First-principles data

With rVV10, we obtain for TiSn2Se4S2 (C2/m) an energy of formation of -0.60 eV/atom. Calculations on the (010) facet of RhMg2Ca (Pnma) (3.9 Å thick layer) with HSE06 yield a calculated band gap of 0.00 eV. With r2SCAN, we obtain for the (31-2) facet of Nb2Ti3C4 (C2/m) a surface energy of 1.96 J/m2. Calculations on alpha-AlF3 (R-3c) with r2SCAN yield a highest phonon frequency of 805 cm-1, a highest longitudinal phonon frequency at gamma of 805 cm-1, a mean phonon frequency of 388 cm-1, a Debye temperature of the mean phonon frequency of 745 K, a widest phonon gap of 0 cm-1 and a zero point energy of 72.2 meV/atom.